Sc4ZrAl in Cmmm was studied in r2SCAN, where its net magnetic moment equals 0.00 μB per formula unit.
Bi2In2Te5 in P-3m1 was studied in vdW-DF-cx, where its net magnetic moment equals 0.00 μB/formula unit.
Hf(BO3)F in Pmma was studied in HSE06, where its total magnetic moment equals 0.00 μB per formula unit.
PrInSe2 in Amm2 was studied in HSE12s (remark: another spin order may be lower), where its total magnetic moment per formula unit equals 2.02 μB.